Calculated properties

| Compound | Space group | Case | Functional | Binding energy of a single interstitial H atom [eV] | Effective volume of one added hydrogen atom [Å^3] | ΔM_tot of the cell on adding one H atom [Bohr magnetons] |
|---|---|---|---|---|---|---|
| Ni4Cu2Be3Si3 | I4/mmm | interstitial H | DFT-r2SCAN | -1.36 | 3.8 | 0.00 |